HSE06 predicts that VTa2N3 in R32 (lattice parameters set to VW2N3 values) has a computed electronic band gap of 0.00 eV. PBEsol predicts that Heusler FeCo2Ge (+1.2% [110] uniaxial strain) has a density of states N(E) averaged over approximately E_F ± 0.2 eV of 1.163 states/eV per atom, an average electron speed at the Fermi level of 2.101 10⁵ m/s, a degree of spin polarisation around E_F of -67.44 %, a maximum atom-resolved spin moment of 2.798 μ_B, a strain energy of 1.108 meV/atom and a uniaxial tensile stress (negative in compression) of 2.459 GPa. r²SCAN shifted to the HSE06 gap gives Li4NdTm3Se8 in R-3m a static refractive index n(0) of 2.47, a high-frequency relative permittivity of 6.12, a n at 589 nm of 2.65, an optical anisotropy Δn in the long-wavelength limit of 0.113, a 589 nm birefringence of 0.156 and a photon energy hν at the 1 per micron onset of direct absorption of 3.32 eV. r2SCAN predicts that CsV2OS2 in P4/mmm has a R(450 nm) of 29 %, a R(550 nm) of 26 %, a R(633 nm) of 23 % and a R(650 nm) of 22 %. r2SCAN gives Zr5Ga in Cmmm a modulus of elasticity in shear of 33.5 GPa, a Young's modulus of 90.2 GPa, a Poisson's coefficient ν of 0.35, a crystal density of 6.76 g/cm³, a bulk modulus of 98.6 GPa and a universal anisotropy index A^U of 1.2. r2SCAN predicts that Rh6CuZn in C2/m has an unscreened intraband plasma energy of 4.40 eV, a lowest principal unscreened plasma frequency of 3.35 eV, a lowest plasmon frequency of 23.65 eV, a plasmonic figure of merit −ε′/ε″ at 633 nm of 0.61, a solar energy absorption of an opaque layer of 25 % and a visible transmittance T_vis at a film thickness of 10 nm of 10 %. r²SCAN+rVV10 predicts that MnGaAlSe4 in I-4 has a basal-plane hole effective mass of 2.4 mₑ and a hole effective mass along the c axis of 1.9 mₑ. r²SCAN+rVV10 gives trigonal CaMg2Bi2 (0001) on a trigonal Ge2Sb2Te5 (0001) substrate an interface separation energy of 0.43 J m⁻² and a minimum interfacial distance of 3.00 Å. HSE06 predicts that Y on Ti's site next to Y on Ti's site in anatase TiO2 in I41/amd has a transition level ε(0/−) measured from the VBM of 1.09 eV, a transition level ε(0/−) measured down from the CBM of 2.56 eV, a transition level ε(−/2−) measured from the VBM of 1.11 eV and a transition level ε(−/2−) measured down from the CBM of 2.54 eV. r²SCAN+SOC predicts that holes in SrO2 in C2/c has a Seebeck coefficient α for a doping density of 1e+18/cm³ at 300 K of 783 uV/K, a Seebeck coefficient α for a doping density of 1e+19/cm³ at 300 K of 585 uV/K, a Seebeck coefficient α for a doping density of 1e+20/cm³ at 300 K of 387 uV/K and a Seebeck coefficient α for a doping density of 1e+21/cm³ at 300 K of 198 uV/K. r2SCAN gives K5PaO5 in C2/m an energy separation ΔE to the next valence band of 0.01 eV. r2SCAN gives MgHf3Pt2 in Pmc21 a computed electronic band gap of 0.00 eV. r²SCAN+rVV10 with HSE06 band edges gives P63/mmc GaS(0001) on R-3m KYS2(0001) a hole barrier from the film into the substrate of -1.78 eV and an electron barrier from the substrate into the film of -2.76 eV. PBEsol predicts that Na3Ag3SbAs in R3m has a S-wave velocity of the polycrystalline material of 1.582 km s⁻¹ and a Debye temperature Θ_D from the average sound velocity of 183.3 K. LDA gives the (110) facet of CoGa2Al6 in Immm (13.5 Å thick) a vacuum work function of 4.35 eV. HSE06 gives Ti2V2O7 in P1 a size of the largest magnetic moment inside any vanadium atomic sphere of 1.42 μ_B and a size of the largest magnetic moment inside any oxygen atomic sphere of 0.13 μ_B. r²SCAN with HSE06 band edges predicts that a V_O center in MgZnO2 in Pmc21 (at (0, 0.16, 0.62) on Wyckoff site 2a, growth optimized to form this defect) (remark: further charges may be stable) has a defect formation energy at mid-gap of 1.17 eV. rVV10 predicts that a 2D sheet of LaFAt2 in R3m (3-layer slab) has a cleaving energy of 0.32 J m⁻². r2SCAN gives non-crystalline Co78Nb15B7 (remark: a learned potential made the glass; this method failed its lab check) a vibrational thermal conductivity at 300 K of 0.87 W m⁻¹ K⁻¹. HSE06 gives VW7 in P4/mmm (remark: without LO-TO splitting) a top zone-centre optical mode of 300 1/cm. r²SCAN+rVV10 with HSE06 band edges predicts that the scheelite-type CaZnF4 (101)/trigonal Nd2O2Se (01-11) interface (remark: 4f levels left out) has a hole barrier from the film into the substrate of -4.85 eV and an electron barrier from the substrate into the film of -0.01 eV. r2SCAN gives recoil-free γ-ray resonance absorption by tin-119 in RhZnSn4 in I4/mcm a Sn Mössbauer isomer shift with respect to CaSnO3 or SnO2 of 2.39 mm/s, a Sn quadrupole splitting of -0.37 mm/s, a principal component of the electric field gradient at the tin site of 4.00 ×10²¹ V/m² and a η_Q(Sn) of 0.80. r2SCAN predicts that NaTeO2Cl in P21/m has an occupation n_5s per Te atom of 1.4, a tellurium 5s band centre (filled states only, valence band top at zero) of -8.28 eV, an occupation n_5p per Te atom of 1.9, a tellurium 5p band centre (filled states only, valence band top at zero) of -4.14 eV, an occupation n_3p per Cl atom of 5.7 and a chlorine 3p band centre (filled states only, valence band top at zero) of -1.08 eV. Boltzmann equation in PET-MAD, on a structure that the potential relaxed and DFT didn't gives B2O3 in P3121 (temperature: 300) an average κ_L at 300 K (MLIP, BTE) of 8.16 W m⁻¹ K⁻¹, a lattice thermal conductivity along the most conductive direction at 300 K from the Boltzmann transport equation with a machine-learned potential of 9.74 W m⁻¹ K⁻¹, a lattice contribution to the thermal conductivity at 300 K, minimized over direction (Boltzmann equation, ML interatomic potential) of 5.00 W m⁻¹ K⁻¹, a MLIP-based Boltzmann-transport lattice thermal conductivity anisotropy (highest/lowest direction) at 300 K of 1.95, a mean lattice contribution to the thermal conductivity at 300 K with all elements monoisotopic (Boltzmann equation, machine-learnt potential) of 8.52 W m⁻¹ K⁻¹ and an average phonon linewidth-to-frequency ratio at 300 K from the Boltzmann transport equation with a machine-learned interatomic potential of 1.24 %. In the lab, B2O3 (amorphous) shows a thermal conductivity of 0.58 W/(m K) (300 K).